{"formula": "wurtzite LiBr", "xc": "DFT (r2SCAN)", "volume of the conventional unit cell (Z = 2) [Å³]": 100.1, "volume per atom [Å³]": 25.03}